DFT results

formula, space group, functional, remark, result
NaNd3CuHf(SO4)4(TeO3)4, P1, r2SCAN+U, -, volume of the unit cell 588.4 Å³; number of formula units Z 1
Mo2C, Pbcn, MACE-MPA-0 (machine-learned potential), -, cell volume V (12 atoms) 148.7 Å³
CaSbAsO6, P-31c, r2SCAN meta-GGA, -, unit cell volume 223.6 Å³; number of atoms in the cell 18
AgTaO3, R-3c, r2SCAN meta-GGA, -, "cell volume V (hexagonal axes, 30 atoms) 363.6 Å³"
Heusler MnFe2Al, Fm-3m, DFT-LDA, not the ground state, unit cell volume (Z = 4) 170.5 Å³
WMoS4, P-6m2, r2SCAN+D3(BJ)-ATM, -, unit cell volume 109.0 Å³; number of formula units Z 1
V3Os5Si, P3m1, r2SCAN meta-GGA, -, unit cell volume (9 atoms) 121.0 Å³
YZn2Al2, Fmmm, DFT (PBEsol), -, volume of the conventional unit cell 356.7 Å³; number of formula units Z 4